Computed values

| compound | symmetry | theory | remark | result |
|---|---|---|---|---|
| orthorhombic KNbO3 | Amm2, No. 38 | DFT (PBE) | - | cell volume 134.5 Å³; number of formula units Z 2 |
| Mg4SiGeO8 | P3m1 | DFT-LDA | - | cell volume (14 atoms) 146.0 Å³ |
| monoclinic Na3Li3Cl4Br2 | C2/m, No. 12 | PET-MAD-S 1.6 (machine-learned potential) | - | cell volume (Z = 2) 499.8 Å³ |
| BaPtAu4 | Cmmm | r²SCAN+D3(BJ)-ATM | - | cell volume (Z = 2) 255.5 Å³ |
| BaSnO2 | Pmmn | r2SCAN meta-GGA | - | cell volume 195.1 Å³; number of formula units Z 2; volume per atom 24.39 Å³ |
| rhombohedral LiRuPb2O6 | R3, No. 146 | MACE-MPA-0 (machine-learned potential) | doubtful: it relaxed to a cell whose proportions differ from the given one's by over 8% | cell volume (hexagonal axes) 422.6 Å³; number of atoms in the cell 30; volume per atom 14.09 Å³ |
| rhombohedral MgAl2ZrO6 | R32, No. 155 | DFT-LDA | - | cell volume (hexagonal axes, 30 atoms) 273.7 Å³ |
| hexagonal KAu5 | P6/mmm, No. 191 | MACE-MPA-0 (machine-learned potential) | - | cell volume 133.8 Å³; number of formula units Z 1; volume per atom 22.29 Å³ |
| tetragonal WRu3In2 | P4/mmm, No. 123 | SCAN+rVV10 | - | cell volume (Z = 1) 93.99 Å³; volume per atom 15.67 Å³ |
| monoclinic Rb3CeSc2S6 | C2/m, No. 12 | r²SCAN+rVV10 | - | cell volume (24 atoms) 620.9 Å³; volume per atom 25.87 Å³ |
| Au5As | R32 | DFT (PBEsol) | - | cell volume (hexagonal axes, 18 atoms) 314.8 Å³ |
| hexagonal Na2S | P63/mmc, No. 194 | WC | - | cell volume (Z = 2) 121.6 Å³ |